Q: What does r2SCAN give for Ta3TiV2C6 (space group P4mm)?
A: The unit cell volume is 123.9 Å³ and the number of atoms in the cell is 12.

Q: What does r2SCAN give for ScTiMo2C3 (space group Cm)?
A: The unit cell volume (Z = 2) is 170.5 Å³.

Q: What does PET-MAD-S 1.6 (machine-learned potential) give for Cs2HBr (space group P4/mmm)?
A: The unit cell volume is 139.3 Å³ and the number of atoms in the cell is 4.

Task: estimate the r²SCAN+U+rVV10 result for Pb<sub>2</sub>Cu<sub>3</sub>O<sub>2</sub>(NO<sub>3</sub>)<sub>2</sub>(SeO<sub>3</sub>)<sub>2</sub> (space group Cmc2<sub>1</sub>, No. 36).
Answer: unit cell volume (Z = 4) 1342 Å³

Task: estimate the HSEsol result for CaZn<sub>2</sub>Sb<sub>2</sub> (space group P-3m1, No. 164).
Answer: unit cell volume (Z = 1) 124.5 Å³

Q: What does r2SCAN give for Eu<sub>3</sub>Cu<sub>2</sub>Se<sub>4</sub> (space group R-3m, No. 166)?
A: The unit cell volume (hexagonal axes, 54 atoms) is 1295 Å³.

Q: What does PBEsol give for Al<sub>6</sub>VCrMn<sub>8</sub> (space group I4/mmm, No. 139) (remark: doubtful)?
A: The unit cell volume is 384.5 Å³, the number of atoms in the cell is 32 and the volume per atom is 12.02 Å³.

Q: What does LDA give for AlIn (space group P4/mmm)?
A: The unit cell volume (2 atoms) is 40.92 Å³ and the volume per atom is 20.46 Å³.

Task: estimate the r2SCAN result for Ac<sub>2</sub>TiO<sub>5</sub> (space group Pnma, No. 62).
Answer: unit cell volume 535.4 Å³ and number of formula units Z 4

Task: estimate the r2SCAN result for Ca<sub>2</sub>Au<sub>2</sub>In (space group P4/mbm, No. 127).
Answer: unit cell volume 243.0 Å³, number of formula units Z 2 and volume per atom 24.30 Å³

Task: estimate the PET-MAD-S 1.6 (machine-learned potential) result for GaAlP<sub>2</sub> (space group R3m, No. 160).
Answer: unit cell volume (hexagonal axes, 12 atoms) 244.7 Å³

Q: What does r2SCAN give for WMo<sub>8</sub> (space group I4/mmm, No. 139)?
A: The unit cell volume (18 atoms) is 282.1 Å³.

Task: estimate the r2SCAN result for Pt2MoTeSe5 (space group Cm) (remark: doubtful: it relaxed to a cell whose proportions differ from the given one's by over 8%).
Answer: unit cell volume 437.6 Å³, number of atoms in the cell 18 and volume per atom 24.31 Å³

Task: estimate the MACE-MPA-0 (machine-learned potential) result for Ba<sub>6</sub>MgZnS<sub>8</sub> (space group R32, No. 155).
Answer: unit cell volume (hexagonal axes) 1456 Å³ and number of formula units Z 3

Q: What does r²SCANh give for TlSb<sub>31</sub>O<sub>48</sub> (space group P1, No. 1)?
A: The unit cell volume (Z = 1) is 1367 Å³.

Task: estimate the PBE0 result for LuScO<sub>3</sub> (space group P6<sub>3</sub>cm, No. 185).
Answer: unit cell volume (30 atoms) 388.5 Å³ and volume per atom 12.95 Å³